Simulation summary

MnSnMoO6 (P42nm)
functional: r²SCAN+U
magnetisation: 0.58 T

GeTa3(PO4)6 (R3)
functional: r2SCAN
magnetisation: 0.025 T

Fe3Si (I4/mmm)
functional: r2SCAN
magnetisation: 1.87 T
spin polarisation at Fermi level: -25 %
experiment: Fe3Si (Fm-3m): saturation magnetisation 1.24 T

CeAg3Te3 (R-3)
functional: r²SCAN+rVV10
magnetisation: 0.059 T

VCrMnIr (F-43m)
functional: r2SCAN
magnetisation: 0.62 T
spin polarisation at Fermi level: 83 %

K2BaZn3F12 (R-3m)
functional: r2SCAN
magnetisation: 0.086 T
spin polarisation at Fermi level: -100 %

SrPuN2 (R-3m)
functional: r2SCAN
magnetisation: 0.71 T

V3Co4B7 (Cmcm)
functional: r2SCAN
magnetisation: 0.32 T
spin polarisation at Fermi level: -8 %